Calculated properties

| crystal | symmetry | theory | result |
|---|---|---|---|
| SiC | Cm, monoclinic | TPSS | unit cell volume 211.9 Å³; number of formula units Z 10; volume per atom 10.60 Å³ |
| AlIn3P4 | R3m, rhombohedral | GFN1-xTB (tight binding) | volume of the unit cell (hexagonal axes, 24 atoms) 602.7 Å³ |
| SnGaIn2Ti12 | P-6m2, hexagonal | PET-MAD-S 1.6 (machine-learned potential) | conventional cell volume (16 atoms) 280.4 Å³ |
| Nb2Hf3O10 | I4/mmm, tetragonal | r2SCAN | unit cell volume (Z = 2) 314.5 Å³; volume per atom 10.48 Å³ |